First-principles data

Compound & Space group & Case & Theory & Remark & Result & observed \\
\hline
orthorhombic SnBr$_{2}$ & #62 & - & r2SCAN+rVV10 & - & formation enthalpy -0.83 eV/atom & formation enthalpy -63.6 kcal/mol (single crystal, 298 K) \\
monoclinic Cr$_{3}$TlS$_{5}$ & #12 & at 300 K & DFT (r2SCAN) & - & median heat-carrier speed in the least thermally conductive direction 0.94 km s⁻¹; τ$_{median}$ of heat carriers along the axis of smallest κ 4.6 ps & - \\
α-KNO$_{3}$ & - & mobile holes (h⁺) & HSE06 + spin-orbit coupling & The holes are so heavy that they may hop rather than move in bands, which the calculation assumes & thermoelectric power (TEP) at 600 K with doping of 1e+18 per cubic centimetre 823 μV K⁻¹; thermoelectric power (TEP) at 600 K with doping of 1e+19 per cubic centimetre 625 μV K⁻¹; thermoelectric power (TEP) at 600 K with doping of 1e+20 per cubic centimetre 427 μV K⁻¹; thermoelectric power (TEP) at 600 K with doping of 1e+21 per cubic centimetre 228 μV K⁻¹ & - \\
Mo2IrZn & P4/mmm & on the lattice of Fe2IrZn & DFT (PBEsol) & - & lowest zone-center optical phonon frequency (negative if imaginary) 132.7 1/cm & - \\
Mg3MoN4 & Pmn21 & Mg 2p core level, reference: magnesium, in space group 194 & DFT (r2SCAN) & - & E$_{B}$ measured from E$_{VBM}$ 47.84 eV; core-level shift (CLS) -1.66 eV; initial-state core-level shift -3.21 eV; core-level shift due to final-state effects 1.56 eV & - \\
tetragonal Mn$_{5}$Ti$_{3}$B$_{2}$ & #127 & - & DFT (r2SCAN) & - & ρλ figure of merit along the worst transport axis 47.0 ×10⁻¹⁶ Ω m²; spin polarisation of the current 49 % & - \\
monoclinic Pt$_{2}$Ca$_{3}$Ba$_{2}$ & #12 & - & DFT (r2SCAN) & - & optical absorption per unit volume of a small spherical particle in water between 400 and 700 nm 34 μm²/μm³; optical absorption per unit volume of a small spherical particle in water between 700 and 1350 nm 7.2 μm²/μm³ & - \\
SrF$_{2}$(110) [Fm$\bar{3}$m]/CsPbCl$_{3}$(110) [Pm$\bar{3}$m] heterojunction & - & - & r2SCAN+rVV10 with HSE06 band edges & - & ΔE$_{v}$ (film relative to the substrate) -4.70 eV; ΔE$_{c}$ (film relative to the substrate) 2.82 eV & - \\
cubic AlGd$_{3}$O & #221 & - & DFT (r2SCAN) & - & average frequency weighted by the Gd partial VDOS 102 1/cm; average frequency weighted by the Al partial VDOS 193 1/cm; average frequency weighted by the O partial VDOS 372 1/cm & - \\
tetragonal GaPO$_{4}$(213) slab & #82 & - & DFT (r2SCAN) & may be polar & surface energy σ 1.25 J/m^2 & - \\
Ti5Ta & P-1 & - & SevenNet-l3i5 (machine-learned potential) & - & lowest zone-center optical phonon frequency (negative if imaginary) -44.14 1/cm & - \\
tetragonal AlCo$_{4}$Fe$_{5}$ & #129 & - & DFT (r2SCAN) & - & compression modulus 195 GPa & - \\
Ga4TeS3 & P63/mmc & - & hybrid DFT (HSE06) & - & computed minimum direct energy gap 2.58 eV; computed band-gap energy (incl. SOC) 2.53 eV; ρ 3.86 g cm⁻³; energy above the lowest-energy combination of other phases 26 meV/atom & - \\
tetragonal GaPtRhSc & #119 & - & DFT (r2SCAN) & - & computed band-gap energy (incl. SOC) 0.00 eV & - \\
monoclinic Zn$_{8}$Au$_{2}$Cu & #12 & - & DFT (r2SCAN) & - & optical absorption per unit volume of a small spherical particle in water between 400 and 700 nm 15 μm²/μm³; optical absorption per unit volume of a small spherical particle in water between 700 and 1350 nm 2.0 μm²/μm³ & - \\
Al5C3N & P63mc & - & DFT (r2SCAN) & - & isochoric specific heat capacity (298 K) 0.785 kJ/(kg K) & - \\